PBE0 gives a F–Lu defect pair (Fᵢ–Lu_Hf) in monoclinic hafnia (P2₁/c) (remark: Lu_Hf–F_i(0) can rearrange into a lower defect; the host may rearrange around Lu_Hf–F_i(0); Lu_Hf–F_i can rearrange into a lower defect; F_i(+1) can rearrange into a lower defect; F_i can rearrange into a lower defect) a complex binding energy for Lu_Hf′ + Fᵢ• → (Lu_Hf–Fᵢ)× (energy cost of separating the pair) of 0.79 eV.

r²SCAN predicts that orthorhombic Nb1 Si6 Ta2 (C222) has an electron-phonon coupling parameter of 0.386 and a mean free path le of conduction electrons at room temperature of 8.011 nm.

r²SCAN gives AlRuO4 (P21/c) a root-mean-square displacement of Al along one axis at 298 K of 0.061 Å, a root-mean-square displacement of Ru along one axis at 298 K of 0.047 Å and a root-mean-square displacement of O along one axis at 298 K of 0.065 Å.

r²SCAN gives trigonal Co2 Ni7 (P3̄1m) a volume scaling exponent of the magnetic moment of 0.55 and an inverse volume compressibility of 222 GPa.

SevenNet-0 (machine-learned potential) gives Zr2Co2FeNi (C2/m) an atomic volume of 14.1 Å³/atom.

r2SCAN+rVV10 gives Ba4BiSbO (I4mm) (at 300 K) a κL along a of 1.5 W/m·K, a lattice thermal conductivity along the b axis of 1.5 W/m·K and a lattice thermal conductivity along [001] of 0.91 W/m·K.

HSE predicts that Al at the Ti position (Al_Ti) in anatase titania (I4₁/amd) (remark: the host may rearrange around Al_Ti(+1); shallow levels aren't counted) has a highest stable charge state q_max of 1 e.

r2SCAN+rVV10 with HSE06 band edges gives a vacancy on the In sublattice (V_In) in tetragonal Al1 As3 In2 (I4̄m2) (at the allowed chemical potentials that minimize its formation energy) (remark: further charges may be stable) a ΔEf(q = +1) with the Fermi energy at the VBM of 1.68 eV, a ΔEf(q = 0) with the Fermi energy at the VBM of 2.54 eV, a ΔEf(q = -1) with the Fermi energy at the VBM of 3.15 eV, a ΔEf(q = -2) with the Fermi energy at the VBM of 4.06 eV and a ΔEf(q = -3) with the Fermi energy at the VBM of 4.81 eV.

r2SCAN+rVV10 gives triclinic Br6 Cs2 Hg1 Zn2 (P1̄) a ⟨V_Bader⟩(Cs) of 39.1 Å^3, a ⟨V_Bader⟩(Hg) of 42.5 Å^3, a ⟨V_Bader⟩(Zn) of 13.1 Å^3 and a ⟨V_Bader⟩(Br) of 40.3 Å^3.

r²SCAN gives the monoclinic Ca1 Nb3 O8(4 0 1̄) surface (Cm) a γ_surf of 0.75 J m-2.

r²SCAN predicts that Ca3Ir2Si3 (Cmcm) has a L* of 73, an a* (CIELAB colour) of -2, a b* of 2 and a C*ab of 3.

r²SCAN gives BaCu3S3 (R-3) a Cu–S nearest-neighbor distance of 2.31 Å and a Ba–S nearest-neighbor distance of 3.12 Å.